r²SCAN+rVV10 gives K2Se2 [P-62m] a unit-cell volume of 406.0 Å³, a number of atoms in the cell of 12 and a volume per atom of 33.83 Å³. EAM (force field) gives rhombohedral Al3Co2 [R-3m] (remark: doubtful: it relaxed to a cell whose proportions differ from the given one's by over 8%) a unit-cell volume (hexagonal axes) of 213.5 Å³ and a number of formula units Z of 3. r²SCAN predicts that tetragonal Al2Ag2La [I4/mmm] has a unit-cell volume (Z = 2) of 215.1 Å³. SCAN gives cubic manganese (Mn) [Fm-3m] a unit-cell volume (4 atoms) of 41.18 Å³. r²SCAN gives orthorhombic GaCu2AuTe4 [Fmm2] a unit-cell volume of 873.3 Å³, a number of formula units Z of 4 and a volume per atom of 27.29 Å³. GGA-PBEsol predicts that orthorhombic Al2Y5O2 [Imma] has a unit-cell volume of 797.8 Å³ and a number of formula units Z of 4. PET-OMAD-S (machine-learned potential) predicts that BaCuSnO4 [I4mm] has a unit-cell volume (14 atoms) of 188.5 Å³. MACE-MPA-0 (machine-learned potential) predicts that Sr2NiCu [Amm2] has a unit-cell volume (Z = 2) of 221.0 Å³ and a volume per atom of 27.62 Å³.